According to DFT (r2SCAN), Ce2SmY3N6 [C2/m] has a net magnetic moment excluding Sm 4f moments of 0.00 μB per formula unit.